Crystal & Space group & Functional & Result \\
\hline
Nb6Mo5Cr & Immm & r2SCAN & unit cell volume 397.7 Å³; number of atoms in the cell 24 \\
Sc2In3Ga3N8 & P3m1, no. 156 & Hartree-Fock & unit-cell volume 221.6 Å³; number of atoms in the cell 16; volume per atom 13.85 Å³ \\